First-principles data

[r²SCAN] rhombohedral La5Rh3Se2 (R-3m): unit-cell volume (hexagonal axes) = 812.1 Å³, number of atoms in the cell = 30
[GGA-PBEsol] tetragonal Nb4Ir4Ga2BiSb (I-4): unit cell volume (Z = 2) = 454.6 Å³
[SevenNet-l3i5 (machine-learned potential)] tetragonal Pb4ZnSeTe4 (I4/mmm): unit cell volume (Z = 2) = 671.5 Å³, volume per atom = 33.58 Å³
[r²SCAN] antifluorite K2OsBr6: volume of the unit cell (36 atoms) = 1109 Å³